Compound & Symmetry & System & Method & Maximum directional κL at 300 K from the r2SCAN+U phonon Boltzmann transport equation [W/m-K] & Average lattice thermal conductivity of the isotopically pure crystal at 300 K (BTE, r2SCAN+U) [W/m-K] & 4-phonon to total scattering rate ratio τ_4ph⁻¹/τ_tot⁻¹ for heat-carrying modes (phonon BTE, r2SCAN+U, 300 K) [%] & MFP above which phonons contribute half of κL at 300 K from the Boltzmann transport equation with r²SCAN+U [nm] & κph,a (300 K, r2SCAN+U BTE) [W/m-K] & b-axis lattice thermal conductivity κl at T = 300 K from Boltzmann transport theory at the r²SCAN+U level [W/m-K] \\
\hline
pseudobrookite-type MgO5Ti2 & - & temperature: 300 & r²SCAN+U & 11.63 & 10.81 & 7.7 & 66.5 & 11.63 & 10.08 \\
monoclinic Cu3K5O4 & P21, monoclinic & temperature: 300 & r²SCAN+U & 0.96 & 0.84 & 14.7 & 9.9 & 0.88 & 0.80 \\